{"formula": "amorphous Al2O3", "case": "Bi on Al's site, mean over sites", "xc": "r²SCAN", "remark": "the same calculation in HSE06 failed its lab check; a learned potential made the glass", "(1+/0) donor level above the valence band [eV]": 0.22, "(0/1−) acceptor level above the valence band [eV]": 4.00}
{"formula": "MoMg3N4", "sg": "C2/m", "xc": "r²SCAN", "conduction-band density-of-states effective mass [m0]": 1.8, "electron effective density of states (Nc) at room temperature [per cm³]": 6e+19, "CB1–CB2 separation [eV]": 0.67, "m_h [m0]": 0.98, "density of states effective mass of holes [m0]": 1.1, "effective valence band density of states (300 K) [per cm³]": 2.8e+19}
{"formula": "ordered Ga0.75Al0.25N", "sg": "Amm2", "case": "+3% [001] uniaxial strain", "xc": "GGA-PBEsol", "volume [A^3/atom]": 11}
{"formula": "amorphous Al60Mg33Si7 oxide", "xc": "r²SCAN", "remark": "a learned potential made the glass", "static dielectric constant": 8.794}
{"formula": "shimazakiite-4O (dicalcium diborate)", "xc": "r²SCAN", "bulk modulus K [GPa]": 92}
{"formula": "AgPN2", "sg": "I-42d", "xc": "r²SCAN", "V_zz at the Ag nucleus [×10²¹ V/m²]": 8.84, "quadrupole asymmetry parameter for silver": 0.00, "V_zz at the P nucleus [×10²¹ V/m²]": -0.46, "quadrupole asymmetry parameter for phosphorus": 0.00, "V_zz at the N nucleus [×10²¹ V/m²]": 5.64, "quadrupole asymmetry parameter for nitrogen": 0.56}
{"formula": "La2SrTe3", "sg": "P-3m1", "xc": "r2SCAN+rVV10", "shortest La–Te distance [Å]": 3.19, "shortest Sr–Te distance [Å]": 3.30}
{"formula": "chalcopyrite magnesium silicon diphosphide", "case": "electrons in the conduction band", "xc": "r2SCAN + spin-orbit coupling", "maximum power factor divided by relaxation time at room temperature with a Seebeck coefficient magnitude of at least 100 μV/K [×10¹⁰ W/(m K² s)]": 2.5, "maximum power factor divided by relaxation time at 600 K with a Seebeck coefficient magnitude of at least 100 μV/K [×10¹⁰ W/(m K² s)]": 8.2, "maximum power factor divided by relaxation time at 900 K with a Seebeck coefficient magnitude of at least 100 μV/K [×10¹⁰ W/(m K² s)]": 39}
{"formula": "YbRhB4", "sg": "Pbam", "xc": "r²SCAN", "unscreened Drude ħω_p [eV]": 2.02, "smallest principal Drude plasma energy ħω_p [eV]": 1.81, "lowest plasmon excitation energy [eV]": 19.62, "percentage of solar radiation absorbed by an opaque slab [%]": 52, "fraction of daylight transmitted by a 10-nm-thick film [%]": 28, "bandwidth of hyperbolic dispersion [eV]": 0.00}
{"formula": "Ge2S3", "sg": "Pnma", "xc": "HSE06 + spin-orbit coupling", "intrinsic a-axis thermopower at 600 K [μV K⁻¹]": 454, "intrinsic a-axis thermopower at 900 K [μV K⁻¹]": 302, "undoped b-axis Seebeck coefficient at 600 K [μV K⁻¹]": -545, "undoped b-axis Seebeck coefficient at 900 K [μV K⁻¹]": -371, "intrinsic Seebeck coefficient along the c axis at 600 K [μV K⁻¹]": -202, "intrinsic Seebeck coefficient along the c axis at 900 K [μV K⁻¹]": -206}
{"formula": "Fe2LiRbBr8", "sg": "C2/m", "xc": "r2SCAN+U+rVV10", "V_zz at the Rb nucleus [×10²¹ V/m²]": -3.72, "quadrupole asymmetry parameter for rubidium": 0.70, "unsigned quadrupole coupling constant (QCC) of Rb [MHz]": 12.0, "highest-frequency Rb NQR line [MHz]": 6.47, "V_zz at the Li nucleus [×10²¹ V/m²]": 0.032, "quadrupole asymmetry parameter for lithium": 0.81}
{"formula": "CoOs(NH3)6(SCN)6", "sg": "P-1", "xc": "r2SCAN+rVV10", "V_zz at the Co nucleus [×10²¹ V/m²]": -1.03, "quadrupole asymmetry parameter for cobalt": 0.52, "unsigned quadrupole coupling constant (QCC) of Co [MHz]": 10.5, "highest-frequency Co NQR line [MHz]": 2.18}
{"formula": "C5H7N3O3", "sg": "P21/c", "xc": "r2SCAN+rVV10", "formation energy [eV per atom]": -0.2}
{"formula": "SnSrSiO5", "sg": "C2/c", "xc": "r²SCAN", "Fröhlich coupling constant α for electrons": 2.64, "electron polaron binding energy [meV]": 139, "electron polaron effective mass [m0]": 0.74, "mean longitudinal optical phonon energy [meV]": 51}
{"formula": "CdHfSc2C", "sg": "P4/mmm", "xc": "LDA (VWN)", "density of states within about 0.2 eV of the Fermi energy [states/eV per atom]": 0.774}
{"formula": "IrNbSi", "sg": "F-43m", "xc": "PET-OMat-S (machine-learned potential)", "isotropic shear modulus μ (Hill approximation) [GPa]": 92.46, "VRH Young's modulus [GPa]": 241.1, "elastic stiffness c11 [GPa]": 307.9, "elastic stiffness c12 [GPa]": 152.9, "elastic stiffness c44 [GPa]": 104.0, "highest zone-center phonon frequency of the computed cell [cm⁻¹]": 285.3}
{"formula": "InNi6Ta", "sg": "P4/mmm", "xc": "the Boltzmann equation for a metal (on r2SCAN's electron-phonon coupling, with PBEsol's spin-orbit correction)", "electronic mean free path ℓ at room temperature from r²SCAN, with any spin–orbit coupling correction included [nm]": 33.8, "ρ_ph(300 K) from r2SCAN with any SOC correction [micro-ohm cm]": 14.47, "electrical resistivity of a square nanowire 8 nm wide at room temperature (r2SCAN, with any SOC correction) [micro-ohm cm]": 54.7, "electron mean free time in the Drude model at room temperature [fs]": 66.5, "ρ_max/ρ_min over directions (r2SCAN, SOC-corrected where applicable)": 1.18, "minimum over directions of the phonon-limited resistivity ρ at room temperature (r2SCAN, with SOC correction if any) [micro-ohm cm]": 13.73}
{"formula": "κ-gallium sesquioxide", "xc": "r²SCAN", "conduction-band density-of-states effective mass [m0]": 0.26, "electron effective density of states (Nc) at room temperature [per cm³]": 3.3e+18, "CB1–CB2 separation [eV]": 2.38, "m_h [m0]": 9.6, "density of states effective mass of holes [m0]": 14, "effective valence band density of states (300 K) [per cm³]": 1.2e+21}
{"formula": "Sn2O3 (ditin trioxide)", "sg": "P21/c", "xc": "HSE", "net spin moment [Bohr magnetons per atom]": 0.0}
{"formula": "Ni6CaAs4", "sg": "P-6m2", "xc": "GGA-PBEsol", "density of states within about 0.4 eV of the Fermi energy [states/eV per atom]": 0.590}
{"formula": "PuCeTl2Se4", "sg": "P2/m", "xc": "HSE", "calculated direct band gap [eV]": 2.22}
{"formula": "NbTa5", "sg": "Cmmm", "xc": "GGA-PBEsol", "lowest zone-center optical phonon frequency (negative if imaginary) [cm⁻¹]": 81.90}
{"formula": "Mn2ZnCs3Cl9", "sg": "R3m", "xc": "r2SCAN+U+rVV10", "net spin moment [Bohr magnetons per atom]": 0.0}
{"formula": "Sn7Mn8La21C12", "sg": "Fm-3m", "xc": "r²SCAN", "single-crystal elastic constant C11 [GPa]": 110, "single-crystal elastic constant C12 [GPa]": 38.5, "single-crystal elastic constant C44 [GPa]": 43.4}